Simulation summary

Crystal, Space group, Method, "Volume by a learned potential, on a structure that it relaxed and DFT didn't [Å³ per atom]", "Formation energy by a learned potential, on a structure that it relaxed and DFT didn't [eV per atom]", "Energy above rivals by a learned potential, on a structure that it relaxed and DFT didn't [meV per atom]"
CoMnSe₃, R3, "a learned potential, on a structure that the potential relaxed and DFT didn't", 18.40, -0.534, 93